Computed values

crystal	space group	case	functional	remark	result
GeBi2Se4	R-3m	+1.6% biaxial strain in the (0001) plane, other dimensions held	DFT (PBEsol)	-	density of states within about 0.2 eV of the Fermi level 0.462 states/eV per atom; energy relative to the unstrained cell 4.192 meV/atom; mean in-plane stress, positive in tension 1.565 GPa
orthorhombic TiZr₇	Immm	on the lattice of ScZr7	r2SCAN meta-GGA	-	density of states within about 0.2 eV of the Fermi level 1.082 states/eV per atom
famatinite-type Cu₃AsSe₄	-	+1.5% biaxial strain in the (110) plane	DFT (PBEsol)	-	density of states within about 0.2 eV of the Fermi level 0.365 states/eV per atom; energy relative to the unstrained cell 2.688 meV/atom; mean in-plane stress, positive in tension 1.549 GPa
tetragonal HfPd	P4/nmm	-	DFT-LDA	-	density of states within about 0.2 eV of the Fermi level 0.867 states/eV per atom; mean Fermi velocity 2.582 10⁵ m/s
ScZrAl4	F-43m	-	HSE06 hybrid DFT	-	density of states within about 0.2 eV of the Fermi level 0.289 states/eV per atom
tetragonal CaCoGe	P4/nmm	at 3 GPa	mBEEF	-	density of states within about 0.2 eV of the Fermi level 0.559 states/eV per atom
orthorhombic TiRuCoAl	Pmmm	-	PBEsol+SOC	-	density of states within about 0.2 eV of the Fermi level 0.167 states/eV per atom
monoclinic La₂AgSi₂	C2/m	(010) facet, 8.9 Å film	r2SCAN meta-GGA	-	density of states within about 0.2 eV of the Fermi level 0.764 states/eV per atom
trigonal Ti₂SnSe₆	P-31m	-	r2SCAN+D3(BJ)	-	density of states within about 0.2 eV of the Fermi level 0.209 states/eV per atom
tetragonal Zn₂ScPd₃	P4/mmm	on the lattice of Mg2ScPd3	DFT (PBEsol)	-	density of states within about 0.2 eV of the Fermi level 0.450 states/eV per atom; Drude plasma energy (mean over directions) 5.326 eV; Drude plasma energy (in the basal plane) 5.233 eV; Drude plasma energy (along c) 5.507 eV; resistivity times mean free path, ρλ (mean over directions) 11.38 10⁻¹⁶ Ω m²; resistivity times mean free path, ρλ (in the basal plane) 12.60 10⁻¹⁶ Ω m²
TiCo5	Cmmm	(100) surface, 3.5 Å film	BEEF-vdW	doubtful	density of states within about 0.2 eV of the Fermi level 1.195 states/eV per atom; spin polarisation near the Fermi level -57.96 %; largest spin moment on one atom 1.664 μB
monoclinic Rh₆Pt	C2/m	+0.8% uniaxial strain along [010]	r2SCAN meta-GGA	-	density of states within about 0.2 eV of the Fermi level 1.354 states/eV per atom; energy relative to the unstrained cell 0.860 meV/atom; uniaxial stress, positive in tension 2.415 GPa